Computed values

## AuRbC4 in R-3m
r2SCAN+rVV10 results
formation energy: -0.1 eV per atom

## Mn2ThB2 in I4/mmm
r²SCAN results
formation energy: -0.3 eV per atom

## HfMoP in I4/mmm
r²SCAN results
formation energy: -0.8 eV per atom

## AgCa3 in Pm-3m
PET-OMAD-S (machine-learned potential) results
formation energy: 0.0 eV per atom

## PtKC3Sb in P-3m1
r²SCAN results
formation energy: -0.2 eV per atom

## PbF2 in P-62c
r²SCAN results
formation energy: -2.6 eV per atom
expt.: PbF2 (orthorhombic, Pnma): formation enthalpy = -664 kJ/mol

## Ti3HfN4 in P-6m2
PET-MAD-S 1.6 (machine-learned potential) results
formation energy: -1.9 eV per atom

## PtNiCr2 in I4/mmm
GGA-PBE results
formation energy: -0.2 eV per atom